Computed values

r2SCAN+rVV10 with HSE06 band edges predicts that a N vacancy (VN) in C₁₇H₁₇ClN₂O₃ (No. 2) (Wyckoff 2i, x = 0.46, y = 0.76, z = 0.42, at equilibrium with the decomposition phases) has an energy of defect formation with the Fermi level at the gap centre of 1.90 eV.
r2SCAN+rVV10 with HSE06 band edges predicts that a Li dopant on a Mg site (LiMg) in Ba₂MgBi₂ (No. 36) (optimal growth conditions for forming the defect) has an energy of defect formation with the Fermi level at the gap centre of 0.24 eV.